Calculated properties

We ran DFT-r2SCAN on TaS₂ on an InP(100) substrate and found that its interface energy is 0.22 J/m².
We ran DFT-r2SCAN on YCu6Al6 (space group Immm) and found that its elastic constant (C11) is 226 GPa, its elastic constant (C12) is 61.4 GPa, its elastic constant (C13) is 75.6 GPa, its elastic constant (C22) is 280 GPa, its elastic constant (C23) is 41.1 GPa and its elastic constant (C33) is 258 GPa.
We ran r2SCAN+rVV10 on Ni₃P(100) [I4̄] on a ScN(100) [Fm3̄m] substrate and found that its shortest distance across is 1.91 Å and its interface dipole is 1.35 eV.
When C24H24N6O8S2Zn (space group P-1) is calculated with r2SCAN+rVV10 shifted to the HSE06 gap, the refractive index at long wavelengths is 1.95, the electronic permittivity is 3.79, the refractive index at 589 nm is 2.10, the birefringence at long wavelengths is 0.703, the birefringence at 589 nm is 1.010 and the onset of direct absorption at 1 per μm is 2.83 eV.
When BaIrZnIn₂ (space group P4/mmm) is calculated with DFT-r2SCAN, the interband ε2 (3 eV) is 17 and the interband ε2 (5 eV) is 6.0.
We ran r2SCAN+U on SrThV₂O₈ (space group I4̄) and found that its shear modulus is 52 GPa and its Young's modulus is 139 GPa.
When Pb₂MnNpO₆ (space group P2₁/c) is calculated with r2SCAN+U, the energy above hull is 73 meV/atom and the density is 9.36 g/cm³.
We ran r2SCAN + SOC on FeNi2InN (space group P4/mmm) and found that its spin magnetisation is 0.46 T.